Simulation summary

Q: What does PBEsol+DMFT give for orthorhombic Sn₂CoCu₄Ag (space group Pmm2) (+2% biaxial strain in the (010) plane)?
A: The electronic heat capacity coefficient γ is 30.536 mJ/(mol K²).

Q: What does r²SCAN give for orthorhombic Rh₅V (space group Cmmm)?
A: The energy above hull is 0.0 meV/atom, the cohesive energy is 5.60 eV/atom, the states at Fermi level is 0.71 per eV per atom, the unenhanced Sommerfeld coefficient is 10.02 mJ/(mol K²) and the density is 11.56 g/cm³.

Task: estimate the r²SCAN result for Mg2TaN3 (space group Cmc21).
Answer: isochoric heat capacity (50 K) 12.6 J/(mol K), isochoric heat capacity (100 K) 37.2 J/(mol K), isochoric heat capacity (200 K) 81.0 J/(mol K), isochoric heat capacity (298 K) 106.8 J/(mol K), isochoric heat capacity (600 K) 135.6 J/(mol K) and isochoric heat capacity (1000 K) 144.0 J/(mol K)

Task: estimate the r²SCAN+rVV10 result for monoclinic Ba₆P₂BrCl₃ (space group C2/m).
Answer: energy above hull 20 meV/atom, cohesive energy 4.18 eV/atom, states at Fermi level 0.34 per eV per atom, unenhanced Sommerfeld coefficient 9.7 mJ/(mol K²) and density 4.40 g/cm³

Task: estimate the r²SCAN result for Ta-Si-B-Ni metallic glass (23 at.% Si, 8 at.% B and 7 at.% Ni, balance Ta) (remark: a learned potential made the glass).
Answer: vibrational entropy at 300 K 3.78 k_B per atom and zero-point energy 39.3 meV/atom

Task: estimate the r²SCAN result for orthorhombic Al₃ZnRh₄ (space group Pmmm).
Answer: energy above hull 1 meV/atom, cohesive energy 5.29 eV/atom, states at Fermi level 0.18 per eV per atom, unenhanced Sommerfeld coefficient 3.44 mJ/(mol K²) and density 8.78 g/cm³

Q: What does r²SCAN give for C15 NpFe2 (space group Fd-3m)?
A: The energy above hull is 16 meV/atom, the cohesive energy is 4.55 eV/atom, the states at Fermi level is 1.40 per eV per atom, the unenhanced Sommerfeld coefficient is 9.90 mJ/(mol K²), the density is 12.27 g/cm³ and the formation energy with spin-orbit coupling is -0.003 eV/atom.

Task: estimate the PBEsol, harmonic result for hexagonal Ti₃Si₂ (space group P6₃/mmc).
Answer: ratio of the lowest phonon gap's upper edge to its lower (1 if there is no gap) by PBEsol 1, zero-point energy by PBEsol 49.6 meV per atom and vibrational entropy at 298 K by PBEsol 111.0 J/(mol K)

Task: estimate the r²SCAN result for NiSiSb (space group P21/c).
Answer: energy above hull 181 meV/atom, cohesive energy 4.09 eV/atom, states at Fermi level 0.11 per eV per atom, unenhanced Sommerfeld coefficient 0.81 mJ/(mol K²), density 6.76 g/cm³ and formation energy with spin-orbit coupling -0.133 eV/atom

Q: What does r²SCAN give for tetragonal Zn₂AuRh (space group I4/mmm)?
A: The energy above hull is 33 meV/atom, the cohesive energy is 3.32 eV/atom, the states at Fermi level is 0.22 per eV per atom, the unenhanced Sommerfeld coefficient is 2.12 mJ/(mol K²), the density is 12.52 g/cm³ and the formation energy with spin-orbit coupling is -0.383 eV/atom.

Q: What does r²SCAN+rVV10 give for cubic AmAgCs₂I₆ (space group Fm3̄m)?
A: The energy above hull is 19 meV/atom, the cohesive energy is 2.93 eV/atom, the states at Fermi level is 0.32 per eV per atom, the unenhanced Sommerfeld coefficient is 7.5 mJ/(mol K²), the density is 5.22 g/cm³ and the formation energy with spin-orbit coupling is -1.318 eV/atom.

Q: What does r²SCAN+rVV10 give for monoclinic Ba₆Te₃SI₂ (space group C2/m)?
A: The energy above hull is 25 meV/atom, the cohesive energy is 4.23 eV/atom, the states at Fermi level is 0.36 per eV per atom, the unenhanced Sommerfeld coefficient is 10.1 mJ/(mol K²), the density is 5.10 g/cm³ and the formation energy with spin-orbit coupling is -1.990 eV/atom.

Task: estimate the PBEsol+DMFT result for tetragonal ZnRhPtTa (space group I4̄m2).
Answer: electronic heat capacity coefficient γ 3.184 mJ/(mol K²)

Task: estimate the PBEsol+DMFT result for a (100)-oriented surface of tetragonal RuBaPF (space group P4/nmm) (10.2 Å film).
Answer: electronic heat capacity coefficient γ 2.460 mJ/(mol K²)

Task: estimate the PBEsol+DMFT result for tetragonal NiRhLaP₂ (space group P4/nmm).
Answer: electronic heat capacity coefficient γ 4.240 mJ/(mol K²)

Q: What does PBEsol+DMFT give for tetragonal Ni₆Co₂Y₄SiGe₇ (space group I4̄2m)?
A: The electronic heat capacity coefficient γ is 46.10 mJ/(mol K²).

Task: estimate the r²SCAN result for tetragonal AlRu₅Ti₄ (space group P4/mmm).
Answer: energy above hull 11 meV/atom, cohesive energy 6.23 eV/atom, states at Fermi level 0.22 per eV per atom, unenhanced Sommerfeld coefficient 5.1 mJ/(mol K²) and density 8.46 g/cm³

Q: What does r²SCAN give for tetragonal PbPd₂Tb₂ (space group P4/mbm) (remark: 4f levels left out)?
A: The energy above hull is 0.0 meV/atom, the states at Fermi level is 0.52 per eV per atom, the unenhanced Sommerfeld coefficient is 6.15 mJ/(mol K²), the density is 10.93 g/cm³ and the formation energy with spin-orbit coupling is -0.918 eV/atom.

Q: What does r²SCAN give for orthorhombic Al₂B₃N₄P (space group Imm2)?
A: The lowest optical phonon at the zone centre (negative if imaginary) is 215.4 cm⁻¹, the mean linear thermal expansion coefficient at 300 K is 3.491 10⁻⁶/K, the mean Grüneisen parameter at 300 K is 1.001, the heat capacity at constant pressure at 300 K is 134.7 J/(mol K) and the entropy at 298.15 K is 86.51 J/(mol K).

Task: estimate the r²SCAN result for La5Cu2Ag5 (space group C2/m).
Answer: energy above hull 38 meV/atom, cohesive energy 3.70 eV/atom, states at Fermi level 0.76 per eV per atom, unenhanced Sommerfeld coefficient 21.5 mJ/(mol K²) and density 7.30 g/cm³

Task: estimate the r²SCAN result for La2Pd3Sn4Ge (space group P-4m2).
Answer: energy above hull 63 meV/atom, cohesive energy 4.45 eV/atom, states at Fermi level 0.46 per eV per atom, unenhanced Sommerfeld coefficient 10.9 mJ/(mol K²), density 8.19 g/cm³ and formation energy with spin-orbit coupling -0.734 eV/atom

Q: What does r²SCAN give for tetragonal Co₃MnY₂Ge₄ (space group P4̄m2)?
A: The energy above hull is 58 meV/atom, the cohesive energy is 4.62 eV/atom, the states at Fermi level is 0.53 per eV per atom, the unenhanced Sommerfeld coefficient is 12.5 mJ/(mol K²) and the density is 7.12 g/cm³.

Q: What does r²SCAN+rVV10 give for a-As-Te-Se (29 at.% Te and 26 at.% Se, balance As) (remark: a learned potential made the glass)?
A: The vibrational entropy at 300 K is 5.32 k_B per atom and the zero-point energy is 23.5 meV/atom.

Q: What does r²SCAN give for Sr2Zn15Ga2 (space group R-3m)?
A: The energy above hull is 67 meV/atom, the cohesive energy is 1.85 eV/atom, the states at Fermi level is 0.18 per eV per atom, the unenhanced Sommerfeld coefficient is 8.2 mJ/(mol K²) and the density is 6.80 g/cm³.

Q: What does r²SCAN give for Y2Nb4Al3N3 (space group C2/c)?
A: The energy above hull is 125 meV/atom, the cohesive energy is 5.92 eV/atom, the states at Fermi level is 0.47 per eV per atom, the unenhanced Sommerfeld coefficient is 13.2 mJ/(mol K²) and the density is 5.96 g/cm³.

Task: estimate the r²SCAN result for tetragonal Zn₁₂Sm (space group I4/mmm).
Answer: energy above hull 8 meV/atom, states at Fermi level 0.18 per eV per atom, unenhanced Sommerfeld coefficient 5.6 mJ/(mol K²) and density 7.83 g/cm³

Q: What does r²SCAN give for skutterudite CoAs3 (space group Im-3)?
A: The isochoric heat capacity (50 K) is 14.8 J/(mol K), the isochoric heat capacity (100 K) is 48.8 J/(mol K), the isochoric heat capacity (200 K) is 80.8 J/(mol K), the isochoric heat capacity (298 K) is 90.4 J/(mol K), the isochoric heat capacity (600 K) is 97.2 J/(mol K) and the isochoric heat capacity (1000 K) is 98.8 J/(mol K).

Q: What does r²SCAN give for tetragonal Pd₂CaSiP (space group I4mm)?
A: The energy above hull is 26 meV/atom, the cohesive energy is 4.58 eV/atom, the states at Fermi level is 0.38 per eV per atom, the unenhanced Sommerfeld coefficient is 4.50 mJ/(mol K²) and the density is 6.13 g/cm³.

Q: What does r²SCAN give for Cu2AgAu (space group Fm-3m)?
A: The energy above hull is 63 meV/atom, the cohesive energy is 3.50 eV/atom, the states at Fermi level is 0.28 per eV per atom, the unenhanced Sommerfeld coefficient is 2.60 mJ/(mol K²), the density is 12.43 g/cm³ and the formation energy with spin-orbit coupling is 0.008 eV/atom.

Task: estimate the PBEsol+DMFT result for a (101̄0)-oriented film of NiCoGe (about 11 Å thick (on the ordered crystal's own axes)).
Answer: electronic heat capacity coefficient γ 22.761 mJ/(mol K²)

Q: What does PBEsol+DMFT give for MnCoB2 (space group Pmc21)?
A: The electronic heat capacity coefficient γ is 17.016 mJ/(mol K²).

Task: estimate the r²SCAN+rVV10 result for Y6MnSb2 (space group P-62m).
Answer: energy above hull 0.0 meV/atom, cohesive energy 4.61 eV/atom, states at Fermi level 0.31 per eV per atom, unenhanced Sommerfeld coefficient 6.66 mJ/(mol K²), density 5.50 g/cm³ and formation energy with spin-orbit coupling -0.710 eV/atom